Calculated properties

C12H8F2N2O2 (P-1) by r2SCAN+rVV10 → C 2p orbital occupancy per atom 2.5, barycentre of the filled part of the C 2p band referenced to the valence band edge Ev -5.59 eV, H 1s orbital occupancy per atom 0.6, barycentre of the filled part of the H 1s band referenced to the valence band edge Ev -6.62 eV, O 2p orbital occupancy per atom 4.6, barycentre of the filled part of the O 2p band referenced to the valence band edge Ev -5.22 eV